When juangodoyite Na2Cu(CO3)2 in P21/c (T = 300 K) is calculated with r²SCAN, the median free path (heat carriers) is 13 nm, the median speed (heat carriers) is 2.6 km/s and the median lifetime (heat carriers) is 3.9 ps. When ScCrTaO6 in P42nm is calculated with r²SCAN+U, the magnetic moment is 0.22 μB per atom. When CaCd2S3 in Imm2 is calculated with r²SCAN+rVV10, the formation energy is -1.22 eV per atom. When Pd5Sn in C2/m is calculated with r²SCAN, the mean Bader basin volume (Pd) is 15.7 Å³ and the mean Bader basin volume (Sn) is 15.2 Å³. When CB electrons in BiGa2BO6 in C2/c is calculated with HSE06 + SOC, the Seebeck coefficient at 600 K (doping 1e+18 per cm³) is -723 μV/K, the Seebeck coefficient at 600 K (doping 1e+19 per cm³) is -525 μV/K, the Seebeck coefficient at 600 K (doping 1e+20 per cm³) is -327 μV/K and the Seebeck coefficient at 600 K (doping 1e+21 per cm³) is -134 μV/K. When InAl5As4P2 in P3m1 (at 4 GPa) is calculated with GGA-PBEsol, the onset of strong absorption (10 per μm) is 2.777 eV, the reflectance at 589 nm is 32.70 %, the refractive index at 589 nm is 3.671, the extinction coefficient at 589 nm is 0.038, the refractive index at 193 nm is 1.196 and the extinction coefficient at 193 nm is 2.716. When ordered HgSn0.5Ge0.5P2 in I-4 is calculated with B1WC, the theoretical band gap is 0.76 eV. When Ti2RhPt5 in Pbam is calculated with r²SCAN, the interband ε2 (3 eV) is 30 and the interband ε2 (5 eV) is 7.1. We ran r²SCAN+rVV10 on Pnma NiGe(011) on Pm-3m NdCd(100), fit 2 and found that its work of separation is 2.96 J/m², its shortest distance across is 2.75 Å and its contact potential is 1.94 eV. We ran r²SCAN+rVV10 on Co3Ga2 in R-3m and found that its formation energy is -0.15 eV per atom. We ran rev-vdW-DF2 on AlCo in Pnma (on the lattice of TiCo) and found that its density of states within about 0.2 eV of the Fermi level is 1.018 states/eV per atom. We ran r²SCAN on U2Ir3Si5 in Ibam and found that its magnetic moment is 0.00 μB per atom. We ran r²SCAN on NiCu2Au in P4/mmm and found that its volume is 12.7 Å³ per atom. When Cs2NaInBr4 in P2/m is calculated with rSCAN, the electron effective mass is 0.62 electron masses. We ran r²SCAN on D03 Mn3Si and found that its magnetic moment is 0.25 μB per atom. When electrons in Y3TaO7 in P-1 is calculated with HSE06 + SOC, the highest power factor over relaxation time (300 K) is 10 ×10¹⁰ W/(m K² s), the highest power factor over relaxation time (600 K) is 19 ×10¹⁰ W/(m K² s) and the highest power factor over relaxation time (900 K) is 25 ×10¹⁰ W/(m K² s).